| Formula | Space group | Functional | Result |
|---|---|---|---|
| Rb2AuH | Cmcm | r2SCAN+rVV10 | elastic constant C<sub>44</sub> 6.9 GPa; elastic constant C<sub>55</sub> 12.6 GPa; elastic constant C<sub>66</sub> 6.4 GPa |
| La<sub>2</sub>NiRu<sub>2</sub> | Immm | DFT (r2SCAN) | elastic constant C<sub>11</sub> 156 GPa; elastic constant C<sub>12</sub> 94.1 GPa; elastic constant C<sub>13</sub> 65.7 GPa; elastic constant C<sub>22</sub> 209 GPa; elastic constant C<sub>23</sub> 80.8 GPa; elastic constant C<sub>33</sub> 126 GPa |